Computed values

When monoclinic SnTe5 (C2/m) is calculated with r2SCAN+rVV10, the unscreened Drude plasma energy is 1.70 eV, the smallest eigenvalue of the unscreened plasma frequency tensor is 1.57 eV, the energy of the lowest-lying plasmon is 16.51 eV, the solar absorptance αs (opaque) is 46 %, the visible light transmission (VLT) through a 10 nm film is 15 % and the width of the hyperbolic frequency range is 0.00 eV. When orthorhombic Sc6PdZn5 (Cmmm) is calculated with r2SCAN, the unscreened Drude plasma energy is 3.69 eV, the smallest eigenvalue of the unscreened plasma frequency tensor is 3.15 eV, the energy of the lowest-lying plasmon is 13.07 eV, the plasmonic figure of merit −ε′/ε″ at 633 nm is 0.01, the solar absorptance αs (opaque) is 46 % and the visible light transmission (VLT) through a 10 nm film is 34 %. When monoclinic Y6AsP2S3 (C2/m) is calculated with r2SCAN, the unscreened Drude plasma energy is 4.71 eV, the smallest eigenvalue of the unscreened plasma frequency tensor is 4.40 eV, the energy of the lowest-lying plasmon is 1.82 eV, the width of the transparent window on the high-energy side of the plasmon is 0.35 eV, the solar absorptance αs (opaque) is 48 % and the visible light transmission (VLT) through a 10 nm film is 81 %. When hexagonal Y3Rh2AgIn3 (P-62m) is calculated with r2SCAN, the unscreened Drude plasma energy is 4.11 eV, the smallest eigenvalue of the unscreened plasma frequency tensor is 3.41 eV, the energy of the lowest-lying plasmon is 12.20 eV, the plasmonic figure of merit −ε′/ε″ at 633 nm is 0.02, the solar absorptance αs (opaque) is 41 % and the visible light transmission (VLT) through a 10 nm film is 25 %. When tetragonal Y3ScCu4 (P4/mmm) is calculated with r2SCAN, the unscreened Drude plasma energy is 4.92 eV, the smallest eigenvalue of the unscreened plasma frequency tensor is 4.27 eV, the energy of the lowest-lying plasmon is 12.24 eV, the plasmonic figure of merit −ε′/ε″ at 633 nm is 0.45, the solar absorptance αs (opaque) is 39 % and the visible light transmission (VLT) through a 10 nm film is 49 %. We ran r2SCAN on orthorhombic HfAl2Si (Cmcm) and found that its unscreened Drude plasma energy is 4.44 eV, its smallest eigenvalue of the unscreened plasma frequency tensor is 3.40 eV, its energy of the lowest-lying plasmon is 17.40 eV, its plasmonic figure of merit −ε′/ε″ at 633 nm is 0.00, its solar absorptance αs (opaque) is 38 % and its visible light transmission (VLT) through a 10 nm film is 12 %. We ran r2SCAN on orthorhombic Zr6NbZn5 (Immm) and found that its unscreened Drude plasma energy is 2.60 eV, its smallest eigenvalue of the unscreened plasma frequency tensor is 2.49 eV, its energy of the lowest-lying plasmon is 15.55 eV, its solar absorptance αs (opaque) is 44 %, its visible light transmission (VLT) through a 10 nm film is 18 % and its width of the hyperbolic frequency range is 0.00 eV. We ran r2SCAN on rhombohedral YZr4S8 (R-3m) and found that its unscreened Drude plasma energy is 3.37 eV, its smallest eigenvalue of the unscreened plasma frequency tensor is 1.90 eV, its energy of the lowest-lying plasmon is 1.55 eV, its width of the transparent window on the high-energy side of the plasmon is 0.72 eV, its solar absorptance αs (opaque) is 63 % and its visible light transmission (VLT) through a 10 nm film is 71 %. When tetragonal YZrIn2 (P4/mmm) is calculated with r2SCAN, the unscreened Drude plasma energy is 4.31 eV, the smallest eigenvalue of the unscreened plasma frequency tensor is 3.46 eV, the energy of the lowest-lying plasmon is 13.38 eV, the solar absorptance αs (opaque) is 48 %, the visible light transmission (VLT) through a 10 nm film is 25 % and the width of the hyperbolic frequency range is 0.00 eV. We ran r2SCAN on monoclinic Ho2OsGe2 (C2/m) and found that its unscreened Drude plasma energy is 1.88 eV, its smallest eigenvalue of the unscreened plasma frequency tensor is 1.69 eV, its energy of the lowest-lying plasmon is 17.27 eV, its solar absorptance αs (opaque) is 53 %, its visible light transmission (VLT) through a 10 nm film is 30 % and its width of the hyperbolic frequency range is 0.00 eV. When tetragonal Ca2Pd4GeP3 (P-4m2) is calculated with r2SCAN, the unscreened Drude plasma energy is 4.43 eV, the smallest eigenvalue of the unscreened plasma frequency tensor is 4.20 eV, the energy of the lowest-lying plasmon is 16.65 eV, the plasmonic figure of merit −ε′/ε″ at 633 nm is 0.75, the solar absorptance αs (opaque) is 39 % and the visible light transmission (VLT) through a 10 nm film is 44 %. We ran r2SCAN on cubic CaLaZnSn (F-43m) and found that its unscreened Drude plasma energy is 4.11 eV, its energy of the lowest-lying plasmon is 11.89 eV, its solar absorptance αs (opaque) is 44 %, its visible light transmission (VLT) through a 10 nm film is 20 % and its average interband ε₂ between 800 and 2500 nm is 20.